Computed values

| Crystal | Symmetry | Method | Result |
|---|---|---|---|
| InNaO | #123 | r2SCAN | conventional cell volume 49.28 Å³; number of atoms in the cell 3; volume per atom 16.43 Å³ |
| TiMn2Pd2 | #71 | r2SCAN | conventional cell volume (Z = 2) 149.8 Å³ |